Within r²SCAN+rVV10, Sr₃SnSe₃S (R3m) is found to have a formation energy of -1.92 eV/atom.
Within r²SCAN, Sr₃Ag₂In (P4/mmm) is found to have a mean Bader charge (Sr) of 1.28 e, a mean Bader charge (Ag) of -1.25 e and a mean Bader charge (In) of -1.34 e.
Within r²SCAN+U, Bi₂NiMnO₆ (C2/c) is found to have a mean phonon frequency (Bi) of 99 cm-1, a mean phonon frequency (Ni) of 221 cm-1, a mean phonon frequency (Mn) of 336 cm-1 and a mean phonon frequency (O) of 398 cm-1.
Within DFT-LDA, CrVF6 (R-3) is found to have a magnetic moment of 0.62 μB/atom.
BiGeSbO₆ (P312) was studied in r²SCAN, where its refractive indices for light polarised (across c) equals 2.153 and its refractive indices for light polarised (along c) equals 2.152.
N vacancy in Mg2InPN4 (Pmn21) (site 4b at 0.21 0.82 0.1) was studied in r²SCAN with HSE06 band edges, where its transition level above valence band (+3/+2) equals 0.43 eV, its transition level below conduction band (+3/+2) equals 2.79 eV, its transition level above valence band (+2/+1) equals 0.54 eV, its transition level below conduction band (+2/+1) equals 2.68 eV, its transition level above valence band (+1/0) equals 2.39 eV and its transition level below conduction band (+1/0) equals 0.83 eV.
Tl2Sn(BO3)2 (R-3m) was studied in r²SCAN+rVV10, where its hole mass (in the ab plane) equals 1.4 m_e.
Pr substituting for Cu in CuAlSnSe₄ (I-4) was studied in HSE (remark: further charges may be stable; 4f levels left out), where its transition level above valence band (+2/0) equals 0.92 eV and its transition level below conduction band (+2/0) equals 0.66 eV.
Within vdW-DF-cx, PtSi2 (Fm-3m) is found to have a density of states within about 0.4 eV of the Fermi level of 0.315 states/eV per atom.
La7ZnCl12 (R-3) was studied in r²SCAN+rVV10, where its mean Bader charge (La) equals 1.60 e, its mean Bader charge (Zn) equals -1.88 e and its mean Bader charge (Cl) equals -0.78 e.
Within r²SCAN+rVV10, rock-salt EuSe is found to have a mean Bader charge (Eu) of 1.44 e and a mean Bader charge (Se) of -1.44 e.
CaIn₂TiO₆ (R3) was studied in r²SCAN, where its mean phonon frequency (Ca) equals 241 cm-1, its mean phonon frequency (In) equals 167 cm-1, its mean phonon frequency (Ti) equals 301 cm-1 and its mean phonon frequency (O) equals 417 cm-1.
W (110) bonded to N-terminated MoN (11−20) was studied in r²SCAN+rVV10, where its work of separation equals 3.75 J/m², its work of adhesion (at most twice the metal's surface energy) equals 3.75 J/m², its contact angle equals 92 degrees and its spacing equals 1.21 Å.
Within PET-OMAD-S (machine-learned potential), HfTa₃Si₂ (Fmm2) is found to have a shear modulus (Hill average) of 92.21 GPa, a Young's modulus (Hill average) of 235.6 GPa, a Poisson's ratio (Hill average) of 0.277, a longitudinal speed of sound in a polycrystal of 4.765 km/s, a transverse speed of sound in a polycrystal of 2.645 km/s and an elastic Debye temperature of 345.8 K.
C substituting for Ge in amorphous germanium-oxygen (33.3 at.% Ge and 66.7 at.% O) was studied in HSE (remark: this method failed its lab check; a learned potential made the glass; often metastable), where its standard deviation over sites of the transition level above valence band (0/-1) equals 0.34 eV.
Within r²SCAN, BaSrPtAu (P3m1) is found to have a states at Fermi level with spin-orbit coupling of 0.44 per eV per atom.
Within r²SCAN, Ta₄NbW (C2/m) is found to have a lowest optical phonon at the zone centre (negative if imaginary) of 108.2 cm⁻¹.
Within r²SCAN+rVV10, a-Si₀.₆₂Al₀.₁₅B₀.₁₄Ti₀.₀₉Ox (remark: a learned potential made the glass) is found to have a density of 2.315 g/cm³, a Young's modulus of 59.931 GPa, a mean coordination of the cations of 3.932, a mean bond length of 1.634 Å and a formation energy of -2.946 eV/atom.
Within r²SCAN with HSE06 band edges, antisite Ge on the Hf sublattice in HfGe₂O₆ (C2/c) is found to have a unpaired electrons (charge +1) of 1, a unpaired electrons (charge 0) of 0.00 and a unpaired electrons (charge -2) of 0.00.
Within r²SCAN+rVV10, La₂SnBr₈ (C2/m) is found to have a calculated layer band gap of 2.81 eV, a calculated layer least direct gap of 2.84 eV and a calculated layer band gap with spin-orbit coupling of 2.77 eV.
Ba₈Ag₇PbTe₈F₈ (I-4m2) was studied in r²SCAN+rVV10, where its formation energy equals -2.15 eV/atom.
Within HSE, BaZrGeO₅ (C2/c) is found to have an electronic permittivity of 3.51, a refractive index of 1.87, a birefringence of 0.070, a reflectance below the gap of 0.093 and an electronic polarisability of 13.1 Å³ per formula unit.
Within r²SCAN, Sr3Ir2Ge4 (C2/m) is found to have a resistivity times mean free path along worst axis of 34.9 ×10⁻¹⁶ Ω m².
BaBeNpS₄ (P2₁/m) was studied in r²SCAN, where its hole mass (along b) equals 0.33 m_e, its hole mass (along a) equals 1.3 m_e and its hole mass (normal to the ab plane) equals 3.1 m_e.
HfSeI₂ (R3m) was studied in MACE-MPA-0 (machine-learned potential) (remark: without LO-TO splitting), where its highest zone-center phonon equals 296 cm-1.
C15 YRh₂ (110)/cubic LuNiSb (110) was studied in r²SCAN+rVV10 (remark: this method failed a lab check: work of separation), where its work of separation equals 2.94 J/m².
La₂Co (Pnma) was studied in r²SCAN, where its unscreened plasma energy of free electrons equals 2.83 eV, its least unscreened plasma energy over polarisations equals 2.74 eV, its lowest plasmon equals 10.31 eV, its sunlight absorbed by an opaque piece equals 44 %, its daylight through a 10 nm film equals 17 % and its width of hyperbolic range equals 0.00 eV.
Within r²SCAN, Ba5Bi2O9(O2) (C2) is found to have a density of 6.84 g/cm³.
Sc₃Zr₂N (P6₃/mmc) was studied in r²SCAN, where its density equals 4.63 g/cm³, its energy above competing phases equals 67 meV/atom, its cohesive energy equals 5.38 eV/atom and its states at Fermi level equals 0.85 per eV per atom.
Within r²SCAN, RuRh6Pd (P4/mmm) (remark: metallic, and in good metals electrons carry most of the heat) is found to have a bulk over shear modulus of 1.78, a longitudinal sound speed of 6.23 km/s, a transverse sound speed of 3.53 km/s, a mean sound speed of 3.93 km/s, a Debye temperature of 487 K and a minimum lattice thermal conductivity of 1.3 W/(m K).
Cu₆AgIn (P-6m2) was studied in r²SCAN, where its bulk modulus equals 133 GPa.
K substituting for Ba in BaSr₂MgSi₂O₈ (P-3m1) (in the growth that favours it most) was studied in r²SCAN with HSE06 band edges (remark: further charges may be stable), where its formation energy with Fermi level at valence band top (charge 0) equals 1.12 eV and its formation energy with Fermi level at valence band top (charge -1) equals 2.44 eV.